Calculated properties

| Crystal | Space group | Functional | Average electron effective mass [mₑ] |
|---|---|---|---|
| AgHg2GaSe4 | I-42m | TASK | 0.06 |